Calculated properties

compound; symmetry; theory; E_b (hydrogenic donor) [meV]; orbit radius of a donor electron in the hydrogenic model [Å]; total (electronic + ionic) dielectric constant ε_0 for screening of a point charge
ordered ZnTe0.25Se0.75; I-42m; r2SCAN+rVV10; 18.6; 39.7; 9.7